{"formula": "Cd4ZnS5", "sg": "R3m", "xc": "G0W0@r²SCAN, with spin-orbit coupling where it matters, averaged at 300 K, over all directions", "G₀W₀ mean hole effective mass mh* [m_0]": 1.146}